{"compound": "VRu3", "space_group": "P63/mmc", "method": "DFT (r2SCAN)", "worst-axis resistivity scaling figure of merit ρ_0 × λ [×10⁻¹⁶ Ω m²]": 8.71, "degree of transport spin polarisation [%]": 12}